Simulation summary

crystal & symmetry & functional & resistivity times mean free path along worst axis [×10⁻¹⁶ Ω m²] \\
\hline
Al3Au6Y2 & #167 & DFT (r2SCAN) & 28.1 \\